Calculated properties

We ran DFT-r2SCAN on Co2Nb9S6 (space group P-62m) and found that its ⟨q_Bader⟩(Co) is -1.37 e, its ⟨q_Bader⟩(Nb) is 1.05 e and its ⟨q_Bader⟩(S) is -1.12 e.
We ran r²SCAN+rVV10 on BaRhSb (space group P2₁/c, No. 14) and found that its ⟨q_Bader⟩(Ba) is 1.25 e, its ⟨q_Bader⟩(Rh) is -0.86 e and its ⟨q_Bader⟩(Sb) is -0.39 e.
When La₂P₃N₇ (space group C2/c, No. 15) is calculated with DFT-r2SCAN, the ⟨q_Bader⟩(La) is 2.08 e, the ⟨q_Bader⟩(P) is 3.56 e and the ⟨q_Bader⟩(N) is -2.12 e.
We ran DFT-r2SCAN on LiCeZnAs₂ (space group P3m1, No. 156) and found that its ⟨q_Bader⟩(Li) is 0.86 e, its ⟨q_Bader⟩(Ce) is 1.63 e, its ⟨q_Bader⟩(Zn) is 0.49 e and its ⟨q_Bader⟩(As) is -1.49 e.
When Ca₄Pd (space group Ibam, No. 72) is calculated with DFT-r2SCAN, the ⟨q_Bader⟩(Pd) is -2.94 e.
We ran DFT-r2SCAN on Y₂Pt₃Ga₉ (space group C2/c, No. 15) and found that its ⟨q_Bader⟩(Y) is 1.61 e, its ⟨q_Bader⟩(Pt) is -1.46 e and its ⟨q_Bader⟩(Ga) is 0.13 e.
When Hf₆AlBi₂ (space group P-62m, No. 189) is calculated with DFT-r2SCAN, the ⟨q_Bader⟩(Hf) is 0.81 e, the ⟨q_Bader⟩(Al) is -1.43 e and the ⟨q_Bader⟩(Bi) is -1.71 e.
When Au₈InSi₂ (space group C2/m, No. 12) is calculated with DFT-r2SCAN, the ⟨q_Bader⟩(Au) is -0.35 e, the ⟨q_Bader⟩(In) is 0.85 e and the ⟨q_Bader⟩(Si) is 0.99 e.